Computed values

DFT-r2SCAN gives Sr3Mg2Sn4 (space group C2/m) a bare intraband plasma frequency ħω_p of 2.26 eV, a minimum unscreened plasma energy over polarizations of 1.56 eV, a lowest plasmon energy of 11.54 eV, a total solar absorptance of an opaque surface of 53 %, a T_vis of a 10 nm film of 21 % and a width of the energy range where the principal components of Re ε differ in sign of 0.00 eV. r²SCAN shifted to the HSE06 gap predicts that CdZn3S4 (space group P-43m) has a direct optical absorption onset E_onset at 10 μm⁻¹ of 4.14 eV, an α_direct at λ = 589 nm of 0.00 per μm and a photovoltaic efficiency limit of a 0.5 μm film from direct optical transitions of 4.9 %. r²SCAN+rVV10 predicts that As2K2Pd (space group Cmcm, no. 63) has an energy above hull (E_hull) of 0.0 meV per atom, a cohesive energy per atom of 3.09 eV/atom and a ρ_calc of 4.05 g/cm^3. SevenNet-0 (machine-learned potential) predicts that Sn3Te (space group P4/mmm, no. 123) has a cell volume per atom of 31 Å³ per atom. DFT-HSE06 predicts that InNb4Pd (space group P2/m, no. 10) has a cell volume per atom of 18 Å³ per atom. r²SCAN+rVV10 gives PSe2 (space group P21, no. 4) a formation energy per atom of 0.0 eV/atom. PBEsol+DMFT gives Fe2MnNi2Pt (space group Pm, no. 6) a largest screened d-shell local moment in the paramagnetic phase of 3.432 Bohr magnetons and a highest instantaneous on-site magnetic moment of the d electrons of 3.615 Bohr magnetons. r²SCAN+rVV10 predicts that titanium disilicide (010) (Fddd) on top of lithium orthotantalate (001) has a shortest interatomic distance across the interface of 1.91 Å and a dipole-induced potential shift at the interface of 1.28 eV.